Computed values

| Formula | Space group | Functional | Result |
|---|---|---|---|
| AgZrGe₂ | P4/nmm | DFT (PBEsol) | electronic density of states near the Fermi level (within about 0.2 eV) 0.418 states/eV per atom; arithmetic mean of the Voigt and Reuss shear moduli 68.60 GPa; E_Hill 173.3 GPa; elastic modulus C11 200.3 GPa; elastic modulus C12 103.4 GPa; elastic modulus C13 80.88 GPa |
| GaSrSb | P3m1 | r2SCAN meta-GGA | average electron effective mass 0.28 m_e |